DFT results

Sn<sub>4</sub>As<sub>3</sub> (R-3m) by DFT (PBEsol) -> volume of the conventional unit cell (hexagonal axes, Z = 3) 518.0 Å³, volume per atom 24.67 Å³
Mg<sub>2</sub>ZrV<sub>2</sub>O<sub>6</sub> (Pnma) by r²SCAN+U -> volume of the conventional unit cell 474.3 Å³, number of formula units Z 4, volume per atom 10.78 Å³
BaPt<sub>2</sub>In<sub>2</sub> (C2/c) by DFT (r2SCAN) -> volume of the conventional unit cell (20 atoms) 515.8 Å³
ordered Sb<sub>2</sub>Se<sub>0.5</sub>Te<sub>2.5</sub> (P-1) by PET-OMAD-S+D3(BJ) (machine-learned potential) -> volume of the conventional unit cell (10 atoms) 288.3 Å³